Q: What does GGA-PBEsol give for Al3CoCu2 in P4/mmm?
A: The volume of the unit cell (6 atoms) is 74.40 Å³ and the volume per atom is 12.40 Å³.

Q: What does r2SCAN meta-GGA give for GeO8P2Sr in C2/m?
A: The volume of the unit cell is 292.9 Å³ and the number of formula units Z is 2.

Task: estimate the HSEsol result for MgAgAs-type ErPdSb.
Answer: volume of the unit cell 268.1 Å³, number of atoms in the cell 12 and volume per atom 22.34 Å³

Task: estimate the optB86b-vdW result for berthierite (FeS4Sb2).
Answer: volume of the unit cell (28 atoms) 549.9 Å³

Q: What does r2SCAN meta-GGA give for Al4BeGa6Mg4Te20 in C2?
A: The volume of the unit cell (Z = 2) is 2237 Å³.

Q: What does r2SCAN+rVV10 give for CrSCl (chromium sulfide chloride) in I41md?
A: The volume of the unit cell is 469.4 Å³ and the number of formula units Z is 8.

Q: What does r2SCAN+rVV10 give for CsLiHfSe3 in Cmcm?
A: The volume of the unit cell is 638.4 Å³ and the number of formula units Z is 4.

Task: estimate the r2SCAN meta-GGA result for Ni4GeB in P21/m.
Answer: volume of the unit cell (Z = 2) 124.1 Å³

Q: What does GGA-PBEsol give for AsNbO4 in P-4m2?
A: The volume of the unit cell (Z = 1) is 64.82 Å³.

Q: What does EAM (force field) give for Co3Fe6Ni3Pt2 in Amm2?
A: The volume of the unit cell is 321.5 Å³, the number of formula units Z is 2 and the volume per atom is 11.48 Å³.

Task: estimate the PET-MAD-S 1.6+D3(BJ) (machine-learned potential) result for AlSb (aluminum antimonide) in F-43m.
Answer: volume of the unit cell 232.9 Å³, number of formula units Z 4 and volume per atom 29.11 Å³

Task: estimate the r2SCAN meta-GGA result for Hf2Nb in P-3m1.
Answer: volume of the unit cell (Z = 1) 61.89 Å³

Task: estimate the r2SCAN meta-GGA result for Ga7Pd3 in Im-3m.
Answer: volume of the unit cell 676.8 Å³, number of atoms in the cell 40 and volume per atom 16.92 Å³

Q: What does GGA-PBEsol give for CoPd3 in Pm-3m?
A: The volume of the unit cell is 54.80 Å³ and the number of atoms in the cell is 4.

Q: What does DFT-LDA give for Sc2BiSbSe2 in P4mm?
A: The volume of the unit cell is 140.2 Å³ and the number of formula units Z is 1.

Task: estimate the r2SCAN meta-GGA result for AlGa2Rh3 in P4/mmm.
Answer: volume of the unit cell 80.46 Å³, number of formula units Z 1 and volume per atom 13.41 Å³